DFT results

According to r2SCAN+rVV10, GeV2Se5 (No. 6) (remark: the magnetic order is undecided) has a net moment of 2.22 μB/formula unit.

At the DFT (PBEsol) level, MnPtCoPd (No. 99) (remark: not the ground state) shows a net moment of 6.38 μB/formula unit.